Simulation summary

r2SCAN meta-GGA predicts that Ga₂MoO₆ (space group Pbcn) has a unit cell volume of 366.5 Å³, a number of atoms in the cell of 36 and a volume per atom of 10.18 Å³.

MACE-MPA-0 (machine-learned potential) predicts that W₃Mo₃Ni₂ (space group P4mm) has a unit cell volume of 116.4 Å³, a number of formula units Z of 1 and a volume per atom of 14.55 Å³.